Simulation summary

1. Mn3GaC2 (space group P6_3/mmc, #194): r²SCAN E above hull 47 meV atom⁻¹, energy of cohesion 4.71 eV per atom, density of states at the Fermi energy 0.19 per eV per atom, γ_band 2.64 mJ/(mol K²), theoretical density 6.82 g/cm³
2. Zr6CuIn2 (space group P-62m, #189): r²SCAN E above hull 62 meV atom⁻¹, energy of cohesion 4.99 eV per atom, density of states at the Fermi energy 1.04 per eV per atom, γ_band 22.14 mJ/(mol K²), theoretical density 7.09 g/cm³
3. La6RhSe5 (space group C2/m, #12): r²SCAN+rVV10 E above hull 16 meV atom⁻¹, energy of cohesion 5.73 eV per atom, density of states at the Fermi energy 0.65 per eV per atom, γ_band 18.5 mJ/(mol K²), theoretical density 6.57 g/cm³
4. ScCo2SiC (space group Cmcm, #63): r²SCAN E above hull 0.0 meV atom⁻¹, energy of cohesion 5.69 eV per atom, density of states at the Fermi energy 0.30 per eV per atom, γ_band 3.50 mJ/(mol K²), theoretical density 5.68 g/cm³
5. FeTaSe3 (space group P2_1/m, #11): r²SCAN+rVV10 E above hull 11 meV atom⁻¹, energy of cohesion 4.98 eV per atom, density of states at the Fermi energy 0.10 per eV per atom, γ_band 1.15 mJ/(mol K²), theoretical density 7.19 g/cm³, E_form (SOC) -0.703 eV per atom
6. PmTh2Pd (space group Cmcm): r²SCAN (remark: 4f levels left out) E above hull 36 meV atom⁻¹, density of states at the Fermi energy 1.01 per eV per atom, γ_band 9.52 mJ/(mol K²), theoretical density 10.29 g/cm³, E_form (SOC) -0.390 eV per atom
7. BaCu2Ge2 (space group I4/mmm, #139): r²SCAN E above hull 37 meV atom⁻¹, energy of cohesion 3.86 eV per atom, density of states at the Fermi energy 0.37 per eV per atom, γ_band 4.40 mJ/(mol K²), theoretical density 6.78 g/cm³
8. Ti4Ge2CN (space group P-3m1): r²SCAN E above hull 14 meV atom⁻¹, energy of cohesion 5.95 eV per atom, density of states at the Fermi energy 0.40 per eV per atom, γ_band 7.60 mJ/(mol K²), theoretical density 5.79 g/cm³
9. Ti2NiAl3 (space group P6_3/mmc, #194): r²SCAN E above hull 0.0 meV atom⁻¹, energy of cohesion 4.68 eV per atom, density of states at the Fermi energy 0.55 per eV per atom, γ_band 7.80 mJ/(mol K²), theoretical density 4.40 g/cm³
10. Yb6Cu16Al7 (space group Fm-3m, #225): r²SCAN E above hull 0.0 meV atom⁻¹, energy of cohesion 3.76 eV per atom, density of states at the Fermi energy 1.00 per eV per atom, γ_band 68.7 mJ/(mol K²), theoretical density 8.17 g/cm³, E_form (SOC) -0.345 eV per atom
11. ScTaRu (space group I4/mmm): r²SCAN E above hull 78 meV atom⁻¹, energy of cohesion 6.49 eV per atom, density of states at the Fermi energy 0.67 per eV per atom, γ_band 4.71 mJ/(mol K²), theoretical density 9.41 g/cm³, E_form (SOC) -0.400 eV per atom
12. BaNi2Ga3 (space group Cmcm, #63): r²SCAN E above hull 0.0 meV atom⁻¹, energy of cohesion 3.79 eV per atom, density of states at the Fermi energy 0.47 per eV per atom, γ_band 6.66 mJ/(mol K²), theoretical density 7.26 g/cm³
13. Mo12AlGe3 (space group Pmmm, #47): r²SCAN E above hull 0.0 meV atom⁻¹, energy of cohesion 5.36 eV per atom, density of states at the Fermi energy 0.48 per eV per atom, γ_band 18.1 mJ/(mol K²), theoretical density 9.63 g/cm³
14. Hf2MnPt9 (space group P4/mmm, #123): r²SCAN E above hull 0.0 meV atom⁻¹, energy of cohesion 6.54 eV per atom, density of states at the Fermi energy 0.53 per eV per atom, γ_band 15.0 mJ/(mol K²), theoretical density 19.07 g/cm³, E_form (SOC) -0.921 eV per atom
15. SrPt3Al9 (space group R32, #155): r²SCAN E above hull 0.0 meV atom⁻¹, energy of cohesion 4.73 eV per atom, density of states at the Fermi energy 0.22 per eV per atom, γ_band 6.8 mJ/(mol K²), theoretical density 6.47 g/cm³, E_form (SOC) -0.790 eV per atom
16. FeVSe4 (space group Cm, #8): r²SCAN+rVV10 E above hull 45 meV atom⁻¹, energy of cohesion 4.00 eV per atom, density of states at the Fermi energy 0.28 per eV per atom, γ_band 3.96 mJ/(mol K²), theoretical density 5.98 g/cm³
17. Sc3ZrNi (space group C2/m, #12): r²SCAN E above hull 79 meV atom⁻¹, energy of cohesion 4.62 eV per atom, density of states at the Fermi energy 1.08 per eV per atom, γ_band 12.70 mJ/(mol K²), theoretical density 4.57 g/cm³
18. La2Ag5Ga3 (space group Ibam, #72): r²SCAN E above hull 84 meV atom⁻¹, energy of cohesion 3.42 eV per atom, density of states at the Fermi energy 0.61 per eV per atom, γ_band 14.5 mJ/(mol K²), theoretical density 7.92 g/cm³
19. Mn15SnO24 (space group R-3, #148): r²SCAN+U E above hull 10 meV atom⁻¹, density of states at the Fermi energy 0.10 per eV per atom, γ_band 9.2 mJ/(mol K²), theoretical density 5.09 g/cm³, E_form (SOC) -2.011 eV per atom
20. Sc2HfZn3 (space group P4/mmm): r²SCAN E above hull 15 meV atom⁻¹, energy of cohesion 3.48 eV per atom, density of states at the Fermi energy 0.65 per eV per atom, γ_band 9.18 mJ/(mol K²), theoretical density 7.08 g/cm³, E_form (SOC) -0.342 eV per atom
21. ScNiAl4 (space group Cmcm): r²SCAN E above hull 32 meV atom⁻¹, energy of cohesion 4.37 eV per atom, density of states at the Fermi energy 0.32 per eV per atom, γ_band 4.56 mJ/(mol K²), theoretical density 3.66 g/cm³
22. Pd3Cu4Au4 (space group Immm, #71): r²SCAN E above hull 38 meV atom⁻¹, energy of cohesion 3.87 eV per atom, density of states at the Fermi energy 0.32 per eV per atom, γ_band 8.2 mJ/(mol K²), theoretical density 13.98 g/cm³, E_form (SOC) -0.102 eV per atom
23. NaAg2TeCl8 (space group P2/m): r²SCAN+rVV10 E above hull 50 meV atom⁻¹, energy of cohesion 2.61 eV per atom, density of states at the Fermi energy 0.22 per eV per atom, γ_band 6.1 mJ/(mol K²), theoretical density 3.57 g/cm³, E_form (SOC) -0.904 eV per atom
24. Y2Mg3Au4 (space group P-3m1, #164): r²SCAN E above hull 57 meV atom⁻¹, energy of cohesion 3.70 eV per atom, density of states at the Fermi energy 0.52 per eV per atom, γ_band 11.16 mJ/(mol K²), theoretical density 9.12 g/cm³, E_form (SOC) -0.715 eV per atom